Calculated properties

Crystal	Space group	Method	Electron drift velocity at 20 kV/cm [10⁷ cm/s]
Ag$_{2}$O$_{3}$	Fdd2, orthorhombic	ensemble Monte Carlo (on r2SCAN's valleys corrected by HSE06)	0.237